PET-OMat-S (machine-learned potential) predicts that orthorhombic Ru1 Sn2 Y1 in Cmcm has a volume of the unit cell of 351.8 Å³ and a number of atoms in the cell of 16.
r2SCAN gives monoclinic Ge2 Sb2 Se2 Te3 in Cm a volume of the unit cell (18 atoms) of 548.4 Å³.
r2SCAN gives orthorhombic Hf2 O12 P2 W1 in Pbcn a volume of the unit cell of 1057 Å³ and a number of formula units Z of 4.
WC predicts that hexagonal YPdAl in P-62m has a volume of the unit cell of 174.9 Å³, a number of atoms in the cell of 9 and a volume per atom of 19.43 Å³.
rVV10 gives CsCl-type IrAl a volume of the unit cell of 28.02 Å³ and a number of atoms in the cell of 2.
LAK predicts that orthorhombic trinickel boride in Pnma has a volume of the unit cell (16 atoms) of 153.0 Å³ and a volume per atom of 9.560 Å³.
PBE0 gives orthorhombic Ba2 O5 Sc2 in Ima2 a volume of the unit cell (Z = 4) of 583.9 Å³ and a volume per atom of 16.22 Å³.
r2SCAN predicts that tetragonal O5 Rb4 Te1 in I4 has a volume of the unit cell (Z = 2) of 408.2 Å³ and a volume per atom of 20.41 Å³.
r2SCAN predicts that hexagonal Au1 Ca1 Ga1 in P-6m2 has a volume of the unit cell (Z = 1) of 65.49 Å³.
WC gives cubic In1 O1 Sc3 in Pm-3m a volume of the unit cell (5 atoms) of 84.93 Å³.
vdW-DF-C09 predicts that YTeI in P4/nmm has a volume of the unit cell (6 atoms) of 185.2 Å³ and a volume per atom of 30.86 Å³.
HSE06 predicts that BaTe4O9 in C2/c has a volume of the unit cell of 1958 Å³, a number of atoms in the cell of 112 and a volume per atom of 17.48 Å³.
rVV10 predicts that monoclinic sodium trititanate in P21/m has a volume of the unit cell (Z = 2) of 297.6 Å³ and a volume per atom of 12.40 Å³.
MACE-MPA-0 (machine-learned potential) predicts that cubic Fe1 Ni2 in Fd-3m has a volume of the unit cell of 289.1 Å³, a number of atoms in the cell of 24 and a volume per atom of 12.05 Å³.
PET-OMat-S (machine-learned potential) predicts that inverse Heusler Mn2RuSi has a volume of the unit cell (16 atoms) of 192.7 Å³.
PBEsol predicts that cubic Ag1 Au1 Mg1 Zr1 in F-43m has a volume of the unit cell (16 atoms) of 293.4 Å³ and a volume per atom of 18.34 Å³.